Computed values

When the (021) surface of PtY2S (space group #63) (outermost layer Y, subsurface Pt) is calculated with r²SCAN, the directionally averaged tensile surface stress is 1.2 N/m.